[r2SCAN+U] Ni3O16P4Sn (Pm): energy above hull = 98 meV/atom, states at Fermi level = 0.08 per eV per atom, unenhanced Sommerfeld coefficient = 4.6 mJ/(mol K²), density = 4.21 g/cm³, formation energy with spin-orbit coupling = -1.958 eV/atom
[r²SCAN] Au8Mg3 (C2/m): energy above hull = 3 meV/atom, cohesive energy = 3.38 eV/atom, states at Fermi level = 0.26 per eV per atom, unenhanced Sommerfeld coefficient = 6.7 mJ/(mol K²), density = 14.38 g/cm³, formation energy with spin-orbit coupling = -0.432 eV/atom
[r²SCAN] CoInY4 (C2/c): energy above hull = 68 meV/atom, cohesive energy = 4.18 eV/atom, states at Fermi level = 0.75 per eV per atom, unenhanced Sommerfeld coefficient = 10.56 mJ/(mol K²), density = 5.35 g/cm³
[PBEsol] GePb2Sn (P-4m2): lowest optical phonon at the zone centre (negative if imaginary) = 20.50 cm⁻¹, mean linear thermal expansion coefficient at 300 K = 4.064 10⁻⁶/K, mean Grüneisen parameter at 300 K = 0.396, heat capacity at constant pressure at 300 K = 97.88 J/(mol K), entropy at 298.15 K = 198.00 J/(mol K)
[r²SCAN] B2O6ScSr (R-3): vibrational entropy (50 K) = 18 J/(mol K), vibrational entropy (100 K) = 57 J/(mol K), vibrational entropy (200 K) = 135 J/(mol K), vibrational entropy (298 K) = 198 J/(mol K), vibrational entropy (600 K) = 335 J/(mol K), vibrational entropy (1000 K) = 451 J/(mol K)
[r2SCAN, harmonic] BaCuScTe3 (Cmcm): ratio of the lowest phonon gap's upper edge to its lower (1 if there is no gap) by r2SCAN = 1, zero-point energy by r2SCAN = 20.1 meV per atom, vibrational entropy at 298 K by r2SCAN = 265.2 J/(mol K)
[r²SCAN] Ti3NbFe (C2/m): energy above hull = 66 meV/atom, cohesive energy = 5.06 eV/atom, states at Fermi level = 1.04 per eV per atom, unenhanced Sommerfeld coefficient = 12.20 mJ/(mol K²), density = 6.18 g/cm³
[r²SCAN] B3Cr2 (Cmcm): energy above hull = 12 meV/atom, cohesive energy = 5.48 eV/atom, states at Fermi level = 0.44 per eV per atom, unenhanced Sommerfeld coefficient = 5.15 mJ/(mol K²), density = 5.69 g/cm³; vs measured: density = 5.6 g/cm³ (theoretical density)
[r2SCAN+rVV10] non-crystalline Si–N–O (81 at.% Si, 12 at.% N and 7 at.% O, density 2.475 g/cm³) (remark: a learned potential made the glass): vibrational entropy at 300 K = 2.15 k_B per atom, zero-point energy = 72.7 meV/atom
[r2SCAN+rVV10] Ba12Pt5As (C2/m): energy above hull = 42 meV/atom, cohesive energy = 4.06 eV/atom, states at Fermi level = 0.68 per eV per atom, unenhanced Sommerfeld coefficient = 28.8 mJ/(mol K²), density = 5.43 g/cm³, formation energy with spin-orbit coupling = -0.666 eV/atom
[r2SCAN+rVV10] non-crystalline tin gallium indium oxide (Sn0.65Ga0.29In0.06O1.825) (remark: a learned potential made the glass): vibrational entropy at 300 K = 2.33 k_B per atom, zero-point energy = 69.2 meV/atom
[r²SCAN] Au3PdSr2Zn4 (P-4m2): energy above hull = 24 meV/atom, cohesive energy = 2.95 eV/atom, states at Fermi level = 0.42 per eV per atom, unenhanced Sommerfeld coefficient = 9.9 mJ/(mol K²), density = 9.05 g/cm³, formation energy with spin-orbit coupling = -0.573 eV/atom
[PBEsol+DMFT] IrNi2Si4V2 (P3m1): electronic heat capacity coefficient γ = 39.204 mJ/(mol K²)
[r2SCAN+U] Bi4Mn6O19 (I23): energy above hull = 72 meV/atom, states at Fermi level = 0.36 per eV per atom, unenhanced Sommerfeld coefficient = 24.4 mJ/(mol K²), density = 7.53 g/cm³, formation energy with spin-orbit coupling = -1.516 eV/atom
[r²SCAN] Li2Ti6O13 (C2/m): vibrational entropy (100 K) = 67 J/(mol K), vibrational entropy (200 K) = 214 J/(mol K), vibrational entropy (298 K) = 351 J/(mol K), vibrational entropy (600 K) = 657 J/(mol K), vibrational entropy (1000 K) = 909 J/(mol K)
[r²SCAN] Y2CuSi2 (C2/m): energy above hull = 44 meV/atom, cohesive energy = 5.05 eV/atom, states at Fermi level = 0.41 per eV per atom, unenhanced Sommerfeld coefficient = 4.80 mJ/(mol K²), density = 5.10 g/cm³